Computed values

Calculations on La on Ga's site in La3GaO6 in Cmc21 with r2SCAN with HSE06 band edges yield a ZPL for capture of a valence-band hole (initial charge state -2) of 4.04 eV, a Franck-Condon shift d$_{FC}$ for capture of a hole by a center of charge -2 of 1.21 eV, a mean phonon energy of the q → q + 1 hole-capture transition with q = -2 of 48 meV, a lower bound on the Huang–Rhys factor S for hole capture in charge state -2 of 25.2, a classical energy barrier for hole capture by multiphonon emission at charge -2 of 1.66 eV and a vertical emission energy for radiative hole capture by the -2 state of 2.83 eV.